Calculated properties

Crystal; Space group; System; Theory; Remark; Calculated energy band gap [eV]; measured
trigonal CaAl₂SiSn; P3m1, trigonal; -; HSE06; -; 0.0; -
hexagonal Pd₃Pt; P-6m2, hexagonal; (11-20) face, film thickness 6.8 Å; HSE06; -; 0.0; -
tetragonal GaNiAuPt; P4/mmm, tetragonal; superlattice period 2 + 2; optB88-vdW; -; 0.0; -
hexagonal GaInZn₄O₇; P6₃/mmc, hexagonal; uniaxially strained by +3% along [1-100]; HSE06; -; 2.7; GaInZn4O7 (amorphous): optical gap 2.85 eV (298 K, nominal target composition, film Zn content differs, Tauc plot)
trigonal SnAu₂P₂; P-3m1, trigonal; -; AM05; -; 0.0; -
ZrTiAg2In2; P-4m2; -; HISS; doubtful: the gap is so narrow that the bands may be crossed or inverted; 0.1; -
monoclinic SnHfS₂Te₂; P2/m, monoclinic; 2D sheet, 2 ML; LDA+SOC; -; 0.0; -
trigonal ordered AlP₀.₅Sb₀.₅; P3m1, trigonal; uniaxially strained by -1.5% along [11-20]; LDA; doubtful: the gap is so narrow that the bands may be crossed or inverted; 0.1; -